{"compound": "tetragonal Zn2SnSiP4", "space_group": "I-4", "system": "Va(Zn), direct coordinates 0 0.5 0.25, Wyckoff symbol 2c", "method": "DD-RSH-CAM", "remark": "further charges may be stable", "charge-state transition level (2+/-) referenced to the VBM [eV]": 0.56, "charge-state transition level (2+/-) under the CBM [eV]": 1.48, "charge-state transition level (-/2-) referenced to the VBM [eV]": 0.73, "charge-state transition level (-/2-) under the CBM [eV]": 1.30}
{"compound": "α-GeTe", "system": "Li(Ge)", "method": "HSE06", "acceptor ionization energy (0/-) [eV]": 0.00, "charge-state transition level (0/-) under the CBM [eV]": 0.73}
{"compound": "orthorhombic BaYCuTe3", "space_group": "Cmcm", "system": "Va(Cu)", "method": "DD-RSH-CAM", "acceptor ionization energy (0/-) [eV]": 0.02, "charge-state transition level (0/-) under the CBM [eV]": 1.34}
{"compound": "tetragonal BeZnSi2P4", "space_group": "I-4", "system": "H(i)", "method": "HSE06", "charge-state transition level (+/-) referenced to the VBM [eV]": 1.36, "charge-state transition level (+/-) under the CBM [eV]": 0.61}
{"compound": "Zn2GaO2N", "space_group": "Cmc21", "system": "O on N's site", "method": "HSE06", "charge-state transition level (+/0) referenced to the VBM [eV]": 2.61, "donor ionization energy (+/0) [eV]": 0.03}
{"compound": "monoclinic Ti3O3N2", "space_group": "Cm", "system": "C(N), Wyckoff position 2a (0.56, 0, 0.36)", "method": "r2SCAN with HSE06 band edges", "remark": "further charges may be stable", "charge-state transition level (3+/-) referenced to the VBM [eV]": 1.66, "charge-state transition level (3+/-) under the CBM [eV]": 1.32}
{"compound": "rhombohedral CsPrS2", "space_group": "R-3m", "system": "H(i)", "method": "DD-RSH-CAM", "remark": "4f levels left out", "charge-state transition level (+/-) referenced to the VBM [eV]": 2.58, "charge-state transition level (+/-) under the CBM [eV]": 1.13}
{"compound": "tetragonal CuHg2AlSe4", "space_group": "I-4", "system": "Li(Hg), direct coordinates 0 0.5 0.25, Wyckoff symbol 2c", "method": "HSE06", "acceptor ionization energy (0/-) [eV]": 0.02, "charge-state transition level (0/-) under the CBM [eV]": 0.85}
{"compound": "CuGaTeS", "space_group": "Cc", "system": "Ga on Cu's site", "method": "HSE06", "charge-state transition level (2+/0) referenced to the VBM [eV]": 0.95, "charge-state transition level (2+/0) under the CBM [eV]": 0.67}
{"compound": "SnS2", "space_group": "Fd-3m", "system": "O on S's site", "method": "HSE06", "charge-state transition level (2+/0) referenced to the VBM [eV]": 0.36, "charge-state transition level (2+/0) under the CBM [eV]": 1.71}
{"compound": "BiGaTeO6", "space_group": "P312", "system": "Cr on Ga's site", "method": "r2SCAN with HSE06 band edges", "remark": "further charges may be stable", "charge-state transition level (2+/+) referenced to the VBM [eV]": 0.28, "charge-state transition level (2+/+) under the CBM [eV]": 3.30, "charge-state transition level (+/0) referenced to the VBM [eV]": 0.97, "donor ionization energy (+/0) [eV]": 2.61, "charge-state transition level (0/2-) referenced to the VBM [eV]": 3.04, "charge-state transition level (0/2-) under the CBM [eV]": 0.54}
{"compound": "karrooite (MgTi2O5)", "space_group": "Cmcm", "system": "N(O), site (0, 0.31, 0.06), multiplicity 8, Wyckoff letter f", "method": "HSE06", "charge-state transition level (3+/2+) referenced to the VBM [eV]": 1.83, "charge-state transition level (3+/2+) under the CBM [eV]": 2.65}
{"compound": "alpha-quartz SiO2", "space_group": "P3221", "system": "C on O's site next to Ga on Si's site", "method": "r2SCAN", "remark": "C_O–Ga_Si can rearrange into a lower defect", "acceptor ionization energy (0/-) [eV]": 3.16, "charge-state transition level (-/2-) referenced to the VBM [eV]": 5.08}
{"compound": "cubic ordered In0.25Ga0.75N", "space_group": "P-43m", "system": "Ga(i)", "method": "r2SCAN with HSE06 band edges", "remark": "further charges may be stable", "charge-state transition level (3+/2+) referenced to the VBM [eV]": 1.99, "charge-state transition level (3+/2+) under the CBM [eV]": 0.15, "charge-state transition level (2+/+) referenced to the VBM [eV]": 2.08, "charge-state transition level (2+/+) under the CBM [eV]": 0.06, "charge-state transition level (+/0) referenced to the VBM [eV]": 2.13, "donor ionization energy (+/0) [eV]": 0.02}
{"compound": "Li4UO5", "space_group": "I4/m", "system": "interstitial H", "method": "r2SCAN with HSE06 band edges", "charge-state transition level (+/0) referenced to the VBM [eV]": 2.62, "donor ionization energy (+/0) [eV]": 1.41}
{"compound": "rhombohedral Na2Ta4O11", "space_group": "R-3c", "system": "F(O), site (0.03, 0.28, 0.53), multiplicity 36, Wyckoff letter f", "method": "r2SCAN with HSE06 band edges", "remark": "further charges may be stable", "charge-state transition level (+/0) referenced to the VBM [eV]": 4.62, "donor ionization energy (+/0) [eV]": 0.39}
{"compound": "monoclinic Na2Cu2ZrS4", "space_group": "C2/m", "system": "Zr(Cu)", "method": "r2SCAN with HSE06 band edges", "remark": "further charges may be stable", "charge-state transition level (3+/2+) referenced to the VBM [eV]": 0.62, "charge-state transition level (3+/2+) under the CBM [eV]": 0.11, "charge-state transition level (2+/+) referenced to the VBM [eV]": 0.68, "charge-state transition level (2+/+) under the CBM [eV]": 0.05, "charge-state transition level (+/0) referenced to the VBM [eV]": 0.72, "donor ionization energy (+/0) [eV]": 0.01}
{"compound": "tetragonal Sr2CuGaO3S", "space_group": "P4/nmm", "system": "F(S)", "method": "HSE06", "remark": "further charges may be stable", "charge-state transition level (+/-) referenced to the VBM [eV]": 1.19, "charge-state transition level (+/-) under the CBM [eV]": 0.87}
{"compound": "Ca2ScSbO6", "space_group": "P21/c", "system": "Sc on Ca's site", "method": "DD-RSH-CAM", "charge-state transition level (+/-) referenced to the VBM [eV]": 6.04, "charge-state transition level (+/-) under the CBM [eV]": 1.45}
{"compound": "zircon-type ScAsO4", "system": "Si(As)", "method": "HSE06", "remark": "further charges may be stable", "charge-state transition level (+/0) referenced to the VBM [eV]": 0.40, "donor ionization energy (+/0) [eV]": 5.60, "acceptor ionization energy (0/-) [eV]": 1.00, "charge-state transition level (0/-) under the CBM [eV]": 5.01}
{"compound": "monoclinic K3BAs2", "space_group": "C2/c", "system": "Si(B)", "method": "r2SCAN+rVV10 with HSE06 band edges", "charge-state transition level (+/0) referenced to the VBM [eV]": 0.43, "donor ionization energy (+/0) [eV]": 1.68, "acceptor ionization energy (0/-) [eV]": 1.28, "charge-state transition level (0/-) under the CBM [eV]": 0.83}
{"compound": "orthorhombic CsSmSiS4", "space_group": "P212121", "system": "P(Si)", "method": "HSE06", "remark": "4f levels left out", "charge-state transition level (+/-) referenced to the VBM [eV]": 2.78, "charge-state transition level (+/-) under the CBM [eV]": 1.04}
{"compound": "Pr2O2Te", "space_group": "I4/mmm", "system": "Sm on Pr's site", "method": "r2SCAN with HSE06 band edges", "remark": "4f levels left out", "charge-state transition level (+/0) referenced to the VBM [eV]": 0.03, "donor ionization energy (+/0) [eV]": 2.33}
{"compound": "rhombohedral GeSb2Te4", "space_group": "R3m", "system": "Te(i)", "method": "r2SCAN+rVV10 with HSE06 band edges", "remark": "further charges may be stable", "charge-state transition level (0/2-) referenced to the VBM [eV]": 0.04, "charge-state transition level (0/2-) under the CBM [eV]": 0.36}
{"compound": "HfSe3", "space_group": "P21/m", "system": "interstitial H", "method": "HSE06", "charge-state transition level (+/0) referenced to the VBM [eV]": 0.68, "donor ionization energy (+/0) [eV]": 0.26}
{"compound": "monoclinic Ge3SeS2", "space_group": "P21/m", "system": "S(i)", "method": "r2SCAN+rVV10 with HSE06 band edges", "remark": "further charges may be stable", "charge-state transition level (0/2-) referenced to the VBM [eV]": 0.72, "charge-state transition level (0/2-) under the CBM [eV]": 0.18}
{"compound": "orthorhombic CsTmZnSe3", "space_group": "Cmcm", "system": "N(Se), direct coordinates 0 0.95 0.25, Wyckoff symbol 4c", "method": "HSE06", "remark": "further charges may be stable; 4f levels left out", "acceptor ionization energy (0/-) [eV]": 0.30, "charge-state transition level (0/-) under the CBM [eV]": 2.76}
{"compound": "monoclinic Cd3O2S", "space_group": "Cc", "system": "Va(O), Wyckoff position 4a (0.41, 0.26, 0.64)", "method": "HSE06", "remark": "further charges may be stable", "charge-state transition level (2+/+) referenced to the VBM [eV]": 1.09, "charge-state transition level (2+/+) under the CBM [eV]": 0.05, "charge-state transition level (+/0) referenced to the VBM [eV]": 1.13, "donor ionization energy (+/0) [eV]": 0.01}
{"compound": "orthorhombic K2LiInAs2", "space_group": "Cmce", "system": "As(i)", "method": "HSE06", "charge-state transition level (+/0) referenced to the VBM [eV]": 0.75, "donor ionization energy (+/0) [eV]": 0.66, "acceptor ionization energy (0/-) [eV]": 0.87, "charge-state transition level (0/-) under the CBM [eV]": 0.54}
{"compound": "tungstenite (WS2)", "space_group": "P63/mmc", "system": "Y(W)", "method": "HSE06", "remark": "further charges may be stable", "acceptor ionization energy (0/-) [eV]": 0.09, "charge-state transition level (0/-) under the CBM [eV]": 1.50}
{"compound": "beta-B2O3", "system": "Be(B)", "method": "DD-RSH-CAM", "acceptor ionization energy (0/-) [eV]": 3.35, "charge-state transition level (0/-) under the CBM [eV]": 9.61}
{"compound": "non-crystalline Al42.86N14.29O42.86", "system": "Eu(Al), average over sites", "method": "HSE06", "remark": "this method failed its lab check in oxides; a learned potential made the glass; the carrier often lies away from the defect", "charge-state transition level (+/0) referenced to the VBM [eV]": 0.87, "donor ionization energy (+/0) [eV]": 3.70}